tetragonal ScTiSb in No. 129; r2SCAN meta-GGA; unit cell volume (6 atoms) 125.9 Å³